Calculated properties

## TiFe2Pt (P4/mmm), (111) surface, ending in TiFe2Pt over TiFe2Pt
r²SCAN results
displacement of surface titanium atoms away from the middle of the slab: 0.10 Å
displacement of surface iron atoms away from the middle of the slab: -0.02 Å
displacement of surface platinum atoms away from the middle of the slab: -0.01 Å

## C9H10AgNO2 (P2_1, monoclinic), (0 0 1) facet, terminated by H over H (out of CH), C (out of CH), H, C, C and CH
r2SCAN+rVV10 results
displacement of surface hydrogen atoms away from the middle of the slab: -0.35 Å